Calculated properties

Within r²SCAN, cubic CuAgAuAl (space group F-43m) is found to have an energy above hull of 61 meV/atom, a cohesive energy of 3.61 eV/atom, a states at Fermi level of 0.25 per eV per atom, an unenhanced Sommerfeld coefficient of 2.36 mJ/(mol K²), a density of 10.91 g/cm³ and a formation energy with spin-orbit coupling of -0.180 eV/atom.

cubic In3S4 (space group P-43m) was studied in r2SCAN+rVV10, where its energy above hull equals 157 meV/atom, its cohesive energy equals 3.49 eV/atom, its states at Fermi level equals 0.33 per eV per atom, its unenhanced Sommerfeld coefficient equals 5.46 mJ/(mol K²) and its density equals 4.14 g/cm³.

tetragonal La2Pt3InSn4 (space group P-4m2) was studied in r²SCAN, where its energy above hull equals 61 meV/atom, its cohesive energy equals 4.90 eV/atom, its states at Fermi level equals 0.34 per eV per atom, its unenhanced Sommerfeld coefficient equals 7.9 mJ/(mol K²), its density equals 10.25 g/cm³ and its formation energy with spin-orbit coupling equals -0.848 eV/atom.

monoclinic Fe7CoB16 (space group Pm) (double counting: fixed, bands: r2scan, kelvin: 600) was studied in r2SCAN+DMFT at 600 K with a fixed double counting, where its magnetic ions' share of the states at the poorer edge of the gap by DMFT, taken as 0 if there is no gap or a wide band sets it equals 0.00 % and its electronic heat capacity coefficient by DMFT equals 22 mJ/(mol K²).

Within r²SCAN, Sc6P5Se (space group C2/m) is found to have an energy above hull of 0.0 meV/atom, a cohesive energy of 5.40 eV/atom, a states at Fermi level of 0.17 per eV per atom, an unenhanced Sommerfeld coefficient of 4.9 mJ/(mol K²) and a density of 3.66 g/cm³.

Within PBEsol+DMFT, trigonal VWSe3Te (space group P3m1) is found to have an electronic heat capacity coefficient γ of 21.060 mJ/(mol K²).

Within r²SCAN, hexagonal Sr2CaAu6 (space group P6/mmm) is found to have an energy above hull of 19 meV/atom, a cohesive energy of 3.68 eV/atom, a states at Fermi level of 0.31 per eV per atom, an unenhanced Sommerfeld coefficient of 6.57 mJ/(mol K²), a density of 10.51 g/cm³ and a formation energy with spin-orbit coupling of -0.755 eV/atom.

monoclinic Pa2Pu3ZrN6 (space group C2/m) was studied in r²SCAN, where its energy above hull equals 2 meV/atom, its cohesive energy equals 6.51 eV/atom, its states at Fermi level equals 0.32 per eV per atom, its unenhanced Sommerfeld coefficient equals 9.0 mJ/(mol K²), its density equals 12.85 g/cm³ and its formation energy with spin-orbit coupling equals -1.778 eV/atom.

Sr2PtCo3 (space group R-3m) was studied in PBEsol+DMFT, where its electronic heat capacity coefficient γ equals 206.46 mJ/(mol K²).

Ge2SbS3 (space group P21/m) was studied in r2SCAN+rVV10, where its isochoric heat capacity (50 K) equals 48.6 J/(mol K), its isochoric heat capacity (100 K) equals 91.8 J/(mol K), its isochoric heat capacity (200 K) equals 127.8 J/(mol K), its isochoric heat capacity (298 K) equals 138.6 J/(mol K), its isochoric heat capacity (600 K) equals 147.0 J/(mol K) and its isochoric heat capacity (1000 K) equals 148.8 J/(mol K).

Within r2SCAN+U, monoclinic LaMnO4 (space group P2_1/c) is found to have a vibrational entropy (50 K) of 10.8 J/(mol K), a vibrational entropy (100 K) of 38.4 J/(mol K), a vibrational entropy (200 K) of 91.2 J/(mol K), a vibrational entropy (298 K) of 133.2 J/(mol K), a vibrational entropy (600 K) of 222.6 J/(mol K) and a vibrational entropy (1000 K) of 294.6 J/(mol K).

monoclinic CdAl4O7 (space group C2/c) was studied in r²SCAN, where its vibrational entropy (50 K) equals 11 J/(mol K), its vibrational entropy (100 K) equals 42 J/(mol K), its vibrational entropy (200 K) equals 118 J/(mol K), its vibrational entropy (298 K) equals 187 J/(mol K), its vibrational entropy (600 K) equals 352 J/(mol K) and its vibrational entropy (1000 K) equals 493 J/(mol K).

monoclinic PtSe4 (space group P2_1/c) was studied in r2SCAN+rVV10, where its energy above hull equals 64 meV/atom, its cohesive energy equals 3.59 eV/atom, its states at Fermi level equals 0.21 per eV per atom, its unenhanced Sommerfeld coefficient equals 2.50 mJ/(mol K²), its density equals 7.46 g/cm³ and its formation energy with spin-orbit coupling equals -0.197 eV/atom.

ScHfRu2 (space group Fm-3m) was studied in r²SCAN, where its energy above hull equals 0.0 meV/atom, its cohesive energy equals 6.51 eV/atom, its states at Fermi level equals 0.43 per eV per atom, its unenhanced Sommerfeld coefficient equals 4.04 mJ/(mol K²), its density equals 10.71 g/cm³ and its formation energy with spin-orbit coupling equals -0.766 eV/atom.

tetragonal Y2Pt4In3Sn (space group P-4m2) was studied in r²SCAN, where its energy above hull equals 176 meV/atom, its cohesive energy equals 4.93 eV/atom, its states at Fermi level equals 0.33 per eV per atom, its unenhanced Sommerfeld coefficient equals 7.7 mJ/(mol K²), its density equals 11.03 g/cm³ and its formation energy with spin-orbit coupling equals -0.769 eV/atom.

α-Ti was studied in PBEsol+DMFT, where its electronic heat capacity coefficient γ equals 2.587 mJ/(mol K²). As measured, it has a Sommerfeld coefficient of 3.24 mJ/(mol K²) (low-temperature specific heat).